[r2SCAN+rVV10] In2GaSe4 [I-42m]: field gradient Vzz (In) = 3.83 ×10²¹ V/m², field gradient's asymmetry (In) = 0.00, quadrupole coupling size (In) = 71.4 MHz, highest NQR line (In) = 11.9 MHz, field gradient Vzz (Ga) = 5.26 ×10²¹ V/m², field gradient's asymmetry (Ga) = 0.00
[r2SCAN meta-GGA] YCu2S3 [#12]: field gradient Vzz (Y) = -5.45 ×10²¹ V/m², field gradient's asymmetry (Y) = 0.36
[r2SCAN meta-GGA] MgRh2 [P63/mmc]: field gradient Vzz (Mg) = -0.02 ×10²¹ V/m²
[r2SCAN meta-GGA] Ga2Al2As2O9 [#55]: field gradient Vzz (Ga) = -8.31 ×10²¹ V/m², field gradient's asymmetry (Ga) = 0.18, quadrupole coupling size (Ga) = 34.3 MHz, highest NQR line (Ga) = 17.3 MHz, field gradient Vzz (Al) = 1.26 ×10²¹ V/m², field gradient's asymmetry (Al) = 0.46
[r2SCAN+U] SrMg30NiO32 [#123]: field gradient Vzz (Sr) = -0.036 ×10²¹ V/m², field gradient's asymmetry (Sr) = 0.00, quadrupole coupling size (Sr) = 0.268 MHz, highest NQR line (Sr) = 0.045 MHz, field gradient Vzz (Ni) = 1.67 ×10²¹ V/m², field gradient's asymmetry (Ni) = 0.00
[r2SCAN+rVV10] Cs2CeAcS4 [#10]: field gradient Vzz (Ac) = 17.7 ×10²¹ V/m², field gradient's asymmetry (Ac) = 0.29
[r2SCAN+rVV10] C9H18AgClN6S3 [#161]: field gradient Vzz (Cl) = 2.02 ×10²¹ V/m², field gradient's asymmetry (Cl) = 0.00, quadrupole coupling size (Cl) = 3.99 MHz, highest NQR line (Cl) = 2.00 MHz
[r2SCAN meta-GGA] Na2NpSnS4 [#10]: field gradient Vzz (Sn) = 1.34 ×10²¹ V/m², field gradient's asymmetry (Sn) = 0.59